MnHf₃N₃ [P4/mmm, No. 123] | r²SCAN | magnetic moment 1.86 μB per formula unit